Computed values

At the PBEsol level, GaNiSi2O6 [R3, no. 146] shows a DOS near EF (about ±0.2 eV) of 0.509 states/eV per atom, a spin polarization ratio near the Fermi energy of -96.22 % and a largest atomic spin magnetic moment of 0.998 μ_B. In the lab, bulk Po (β, simple rhombohedral, R-3m) shows a band gap of 0 eV (metallic, no gap). At the SG4 level, the (11-20) face of polonium [R-3m, no. 166] (11.9 Å thick film) shows a calculated E_gap of 0.00 eV. At the r2SCAN with HSE06 band edges level, Cl on O's site in corundum-type Mg4Ta2O9 [P-3c1] (site 12g at 0.03 0.35 0.92, in the growth that favours it most) shows a ΔEf(q = +1) with the Fermi energy at the VBM of -1.89 eV, a ΔEf(q = 0) with the Fermi energy at the VBM of 3.06 eV and a ΔEf(q = -1) with the Fermi energy at the VBM of 8.40 eV. According to r²SCAN, IrRhY [Imma, no. 74] has a second-order elastic constant C44 of 99.5 GPa, a second-order elastic constant C55 of 94.7 GPa and a second-order elastic constant C66 of 60.6 GPa. According to r2SCAN+rVV10, InP(110) [F-43m] on a Sr3SiO(001) [Pnma] substrate, coincidence cell 2 has a work of interfacial separation of 1.33 J m⁻² and a shortest interfacial contact distance of 2.54 angstrom. According to r²SCAN, RuY2Ca [P4/mmm, no. 123] (remark: metallic, and in good metals electrons carry most of the heat) has an electronic heat conductivity λe at 300 K by the Wiedemann–Franz–Lorenz law of 58 W/m-K, a K/G of 2.02, a longitudinal wave velocity of 4.12 km/s, a shear-wave speed cs of 2.25 km/s, a Debye sound velocity vD of 2.51 km/s, a Debye temperature of 244 K and a κ_min of 0.51 W/m-K. According to r2SCAN+U, the random-alloy phase of Mg(V0.25Cr0.75)2O4 [Fd-3m, no. 227] has an E_f of -2.64 eV/atom. According to r²SCAN, Al2RhRu [P4/mmm, no. 123] (remark: metallic, and in good metals electrons carry most of the heat) has a K/G of 1.69, a longitudinal wave velocity of 6.95 km/s, a shear-wave speed cs of 3.99 km/s, a Debye sound velocity vD of 4.43 km/s, a Debye temperature of 559 K and a κ_min of 1.5 W/m-K. At the PBEsol level, Sc5O7 [C2/m, no. 12] shows a bulk modulus K of 192 GPa. According to r2SCAN+rVV10, ordered Rb0.5K0.5AsS2 [C2, no. 5] has an E_f of -0.74 eV/atom. At the optPBE-vdW level, AgCa2LiCl6 [R3, no. 146] (remark: doubtful) shows a harmonic average of the effective mass of holes over crystal directions of 3.612 m₀. According to r²SCAN, RbMgVO4 [F-43m] has a mean Rb Bader volume of 30.2 Å3, a mean Mg Bader volume of 5.0 Å3, a mean V Bader volume of 7.7 Å3 and a mean O Bader volume of 21.0 Å3. At the PBEsol+SOC level, In4Gd [P21/m, no. 11] shows a magnetic moment of 1.41 Bohr magnetons per atom. At the r2SCAN + SOC level, silver copper sulfide [Cmcm, no. 63] (remark: The undoped crystal's own electrons and holes change the coefficient by 10 μV/K or more up to 10¹⁹ per cm³ at 600 K and up to 10²⁰ at 900 K, and the second set's often at heavier doping and lower temperature too. Those values, of which some even have their sign reversed, hang on the gap, and on giving electrons and holes the same relaxation time. r2SCAN usually makes a gap too narrow. HSE06 gives these bands a gap of 1.03 eV) shows a relaxation-time-normalized electrical conductivity of the undoped crystal parallel to the a axis at 300 K of 0.0013 ×10¹⁸ per Ω m s, a relaxation-time-normalized electrical conductivity of the undoped crystal parallel to the a axis at 600 K of 0.20 ×10¹⁸ per Ω m s, a relaxation-time-normalized electrical conductivity of the undoped crystal parallel to the a axis at 900 K of 1.5 ×10¹⁸ per Ω m s and a b-axis electrical conductivity per relaxation time σ/τ of the undoped material at 900 K of 0.86 ×10¹⁸ per Ω m s. At the r2SCAN+rVV10 with HSE06 band edges level, a film of Li3PO4(100) [Pnma] on Cu2CdSiS4(110) [Pmn21] shows a VBO (film − the substrate) of -2.42 eV and a CBO (film − the substrate) of 3.19 eV. According to r2SCAN+U+rVV10, AlMnBr6 [C2/m, no. 12] has a hole effective mass along the a axis of 5.4 m₀, an out-of-plane hole effective mass (⊥ ab) of 8.0 m₀ and a b-axis hole mass mh,b of 17 m₀.